- cubic CuNi₂Se₄ (Fd-3m): r²SCAN formation energy per atom -0.3 eV atom⁻¹
- La2MgNbO6 (P21/c): r2SCAN shifted to the HSE06 gap calculated onset–gap separation (E_onset − E_gap) 0.06 eV, direct-transition absorption onset at α = 10 × 10⁴ cm⁻¹ 1.89 eV, direct contribution to the absorption coefficient at 589 nm 12 per μm, theoretical maximum power conversion efficiency of a 0.5 μm thick solar cell from direct absorption 19.1 %
- monoclinic AgAs₂O₆ (C2/c): r²SCAN formation energy per atom -1.0 eV atom⁻¹
- hexagonal Ru(0001) on a tetragonal GeO₂(100) substrate: r2SCAN+rVV10 shortest distance across the interface 2.05 angstrom, interfacial dipole shift -1.08 eV
- orthorhombic Ta₅B₆ (Cmmm), at a temperature of 300 K: r²SCAN median heat-carrier MFP 150 nm, κ-weighted median phonon speed 2.8 km/s, median relaxation time of heat-carrying phonons 57 ps
- trigonal PdPt₂NiGe₂ (P3m1), -1.5% uniaxial deformation along [1-100]: PBEsol+DMFT highest long-lived on-site d-electron moment in the paramagnetic (PM) phase 0.050 μB, largest unscreened (instantaneous) d-shell local moment 0.963 μB, quasiparticle mass enhancement 1/Z 1.110
- SrRu2SiBi2 (P4mm): r²SCAN net magnetization 0.0 μB/atom
- C14H26CdN2O12 (P-1): HSE06 calculated bandgap energy 4.2 eV
- trigonal GeSb₄S₇ (P-3m1): HSE06 m_e* 0.22 m_0
- tetragonal YAgCr₂O₈ (I-4m2): r²SCAN average on-site force constant of Ag 66 N/m, average on-site force constant of Y 172 N/m, average on-site force constant of Cr 954 N/m, average on-site force constant of O 252 N/m
- tetragonal CaCo₂P₂ (I4/mmm): PBEsol minority-spin electron-phonon coupling constant λ 0.22, spin-resolved λ_tr for the minority channel 0.22
- tetragonal CoRh₃Ga₂ (P4/mmm): r2SCAN + spin-orbit coupling m_orb(Co) for M ∥ c 0.106 μB, Co orbital moment for magnetization along the a axis 0.191 μB
- triclinic K₂Pu₃O₈(TeO₃)₂ (P-1): r²SCAN size of the spin moment per plutonium atom with spin-orbit interaction included 1.54 μB, total spin magnetic moment with spin-orbit coupling 5.59 μB per formula unit
- TiSn4O10 (P-1): r²SCAN vibrational frequency with the highest IR intensity 406 cm^-1, band strength A of the most intense IR absorption 4694 km/mol, total intensity of the IR-active modes 15484 km/mol, max. polar LO freq. 770 cm^-1
- rhombohedral Na₄RuH₆ (R-3c), at a temperature of 300 K: r²SCAN wavenumber below which modes carry 50% of the heat in a polycrystal with 100 nm grains 64 cm^-1, wavenumber below which modes carry 90% of the heat in a polycrystal with 100 nm grains 166 cm^-1
- Ni3In2S2 (R-3m): r²SCAN interband part of Im ε(ω) at a photon energy of 0.5 eV 65, interband part of Im ε(ω) at a photon energy of 0.75 eV 20, interband part of Im ε(ω) at a photon energy of 1 eV 13, interband part of Im ε(ω) at a photon energy of 1.25 eV 9.5, interband part of Im ε(ω) at a photon energy of 1.5 eV 9.5, interband part of Im ε(ω) at a photon energy of 2 eV 13
- Li2CdGeS4 (Pmn21): BLYP formation energy per atom -0.9 eV atom⁻¹
- orthorhombic Sr₅Ca₂Sn₃N₂ (Cmmm): r²SCAN ⟨q_Bader⟩(Sr) 1.31 e, ⟨q_Bader⟩(Ca) 1.37 e, ⟨q_Bader⟩(Sn) -1.74 e, ⟨q_Bader⟩(N) -2.04 e
- rhombohedral Al₂GaP₃ (R3): r²SCAN (remark: without LO-TO splitting) highest-frequency Γ mode without LO–TO splitting 439 cm^-1
- InCrF6 (C2/m): r2SCAN+U+rVV10 mean In Bader volume 11.3 Å^3, mean Cr Bader volume 7.5 Å^3, mean F Bader volume 13.6 Å^3
- YFe5Al7 (Imm2): r²SCAN ⟨q_Bader⟩(Y) 1.57 e, ⟨q_Bader⟩(Fe) -1.35 e, ⟨q_Bader⟩(Al) 0.74 e
- Ag2Ga2Se3S (C2), interstitial O: r2SCAN, against HSE06's band edges acceptor level position above E_v 1.38 eV, distance of the deepest charge transition level from the closer band edge 0.26 eV
- MgAg2Cd (Fm-3m): r²SCAN λ 0.29, proportion of the total e-ph coupling strength λ carried by the three lowest-lying branches 47 %, superconducting transition temperature 0.00 K, superconducting critical temperature T_c (anisotropic calculation) 0.00 K, electronic specific heat coefficient γ including electron-phonon enhancement 3.1 mJ/(K² mol of formula units), spin-summed density of states at the Fermi energy 0.26 per eV per atom
- amorphous ZrO2, interstitial C, mean over sites: r²SCAN (remark: the same calculation in HSE06 failed its lab check; a learned potential made the glass) transition level (3+/4+) above E_v 2.67 eV, triple donor level (2+/3+) above E_v 1.48 eV, double donor level (+/2+) above E_v 2.92 eV, donor level (0/+) above E_v 2.73 eV, acceptor level (−/0) above E_v 2.92 eV, double acceptor level (2−/−) above E_v 2.78 eV
- tetragonal Tl₂SbBi (I-42d): r²SCAN (remark: without LO-TO splitting) highest-frequency Γ mode without LO–TO splitting 140 cm^-1
- gamma-NaFeO₂: r2SCAN+U convex hull distance ΔE_hull 10 meV per atom, ρ 3.31 g/cm^3; vs expt.: NaFeO2 (phase not stated): density = 4.05 g/cm³
- AlB2-type TiB2 (P6/mmm): r²SCAN mean coefficient of linear thermal expansion at 100 K 0.9 ppm/K, mean coefficient of linear thermal expansion at 200 K 3.3 ppm/K, mean coefficient of linear thermal expansion at 300 K 5.0 ppm/K, mean coefficient of linear thermal expansion at 400 K 6.1 ppm/K, mean coefficient of linear thermal expansion at 500 K 6.8 ppm/K, mean coefficient of linear thermal expansion at 700 K 7.5 ppm/K; vs expt.: linear thermal expansion coefficient = 8.1 10⁻⁶/K (298 to 1573 K)
- 4H-SnS2 (P63mc), at 600 K: r2SCAN+rVV10 median heat-carrier speed in the most thermally conductive direction 2.5 km/s, median heat-carrier lifetime in the most thermally conductive direction 6.8 ps
- CrF3 (R-3c), (11-20) surface, ending in 2 F over F: r2SCAN+U site-projected magnetic moment of the outermost Cr atoms 2.24 μB
- rhombohedral Rb₂BaZn₃F₁₂ (R-3m): r²SCAN plasma frequency 0.87 eV, rms Fermi velocity ⟨v_F²⟩^(1/2) 1.45 ×10⁵ m/s, ρ_0λ product 99.2 ×10⁻¹⁶ Ω m², minimum plasma frequency 0.10 eV, largest principal value of ω_p 1.06 eV, resistivity scaling figure of merit ρλ for the best axis 66.4 ×10⁻¹⁶ Ω m²
- orthorhombic ordered Zr₀.₅Ti₀.₅Ga (Pmmm): r²SCAN ⟨q_Bader⟩(Zr) 1.00 e, ⟨q_Bader⟩(Ti) 1.01 e, ⟨q_Bader⟩(Ga) -1.01 e
- tetragonal Sr₂Ag₂TeSeF₂ (P4mm): r²SCAN (remark: signs depend on the cell's orientation) ionic part of the EO coefficient r13 -0.44 pm/V, ionic part of the EO coefficient r33 0.76 pm/V, ionic part of the EO coefficient r51 0.41 pm/V